Simulation summary

formula & symmetry & theory & distance to the convex hull [meV/atom] & atomization energy per atom [eV/atom] & total density of states (TDOS) at E$_{F}$ [per eV per atom] & unenhanced Sommerfeld coefficient γ [mJ/(mol K²)] & volumetric mass density [g/cc] & ΔH$_{f}$ (incl. SOC) [eV/atom] \\
\hline
calcium tin antimonide (Ca$_{2}$SnSb$_{4}$) & P$\bar{4}$m2, tetragonal & r2SCAN+rVV10 & 53 & 3.31 & 0.31 & 5.18 & 5.45 & -0.585 \\